Task: estimate the BEEF-vdW result for SrCo₂As₂ [I4/mmm, tetragonal].
Answer: unit-cell volume (Z = 2) 186.0 Å³

Q: What does DFT-r2SCAN give for Ca₃CdO₄ [Cmmm, orthorhombic]?
A: The unit-cell volume (Z = 2) is 216.6 Å³.

Q: What does DFT-r2SCAN give for Na₂MnSnS₄ [I4̄, tetragonal]?
A: The unit-cell volume (Z = 2) is 406.6 Å³ and the volume per atom is 25.41 Å³.

Task: estimate the DFT-r2SCAN result for LiPdGa [P6̄2m, hexagonal].
Answer: unit-cell volume 126.7 Å³ and number of formula units Z 3

Q: What does DFT-r2SCAN give for CrMn₂AuN [P4/mmm, tetragonal] (remark: doubtful)?
A: The unit-cell volume (5 atoms) is 65.43 Å³ and the volume per atom is 13.09 Å³.

Task: estimate the DFT-r2SCAN result for UNbC₂ [R3̄m, rhombohedral].
Answer: unit-cell volume (hexagonal axes, 12 atoms) 156.5 Å³

Q: What does SevenNet-0 (machine-learned potential) give for BeCu₂PbTe₄ [P1, triclinic]?
A: The unit-cell volume (Z = 2) is 461.7 Å³.

Task: estimate the r2SCAN+rVV10 result for Li₅Ta₂₄Se₄₉ [P3m1, trigonal].
Answer: unit-cell volume (Z = 1) 1716 Å³

Q: What does DFT-r2SCAN give for Rb₄ICl₇ [Amm2, orthorhombic]?
A: The unit-cell volume is 911.0 Å³ and the number of atoms in the cell is 24.

Task: estimate the DFT-r2SCAN result for Ta₂V₃Rh [R3̄m, rhombohedral].
Answer: unit-cell volume (hexagonal axes) 269.5 Å³ and number of atoms in the cell 18

Task: estimate the DFT-r2SCAN result for Ba₈LaYC₁₀ [P4, tetragonal].
Answer: unit-cell volume (20 atoms) 470.7 Å³

Task: estimate the DFT-r2SCAN result for NdNiAl₄ [Cmcm, orthorhombic].
Answer: unit-cell volume (Z = 4) 426.0 Å³

Task: estimate the rev-vdW-DF2 result for Sc6SeTe8 [P3m1].
Answer: unit-cell volume 433.7 Å³ and number of atoms in the cell 15

Q: What does MACE-MPA-0 (machine-learned potential) give for HgIn [R3̄m, rhombohedral]?
A: The unit-cell volume (hexagonal axes) is 162.6 Å³ and the number of formula units Z is 3.

Q: What does DFT-r2SCAN give for V5B6 [Cmmm]?
A: The unit-cell volume is 189.9 Å³, the number of atoms in the cell is 22 and the volume per atom is 8.630 Å³.

Task: estimate the DFT-PBEsol result for Ti₂V₂GeSi [P4mm, tetragonal].
Answer: unit-cell volume 86.13 Å³, number of atoms in the cell 6 and volume per atom 14.35 Å³

Q: What does PBE+D3(BJ) give for ZnSn₇O₈ [I4mm, tetragonal]?
A: The unit-cell volume is 549.8 Å³, the number of formula units Z is 2 and the volume per atom is 17.18 Å³.

Task: estimate the DFT-PBEsol result for KNa3C4N4 [Fmm2].
Answer: unit-cell volume (48 atoms) 827.9 Å³

Q: What does DFT-r2SCAN give for RuCuAl4 [I422]?
A: The unit-cell volume is 181.6 Å³, the number of atoms in the cell is 12 and the volume per atom is 15.13 Å³.

Q: What does DFT-PBEsol give for SiO2 [I4/mmm]?
A: The unit-cell volume is 423.5 Å³ and the number of atoms in the cell is 24.

Task: estimate the DFT-r2SCAN result for Pb₃SnTe₃S [Cm, monoclinic].
Answer: unit-cell volume (Z = 4) 1046 Å³ and volume per atom 32.68 Å³

Q: What does MACE-MPA-0 (machine-learned potential) give for WTa5Ag2 [P-4m2]?
A: The unit-cell volume is 140.1 Å³ and the number of atoms in the cell is 8.

Task: estimate the DFT-PBEsol result for MgHg₂ZnTe₄ [Pmm2, orthorhombic] (remark: doubtful: two programs disagree under PBEsol).
Answer: unit-cell volume 260.1 Å³, number of atoms in the cell 8 and volume per atom 32.51 Å³

Q: What does PET-OMat-S (machine-learned potential) give for Ir₂CoPdSi₂ [P3m1, trigonal]?
A: The unit-cell volume is 161.1 Å³, the number of atoms in the cell is 12 and the volume per atom is 13.43 Å³.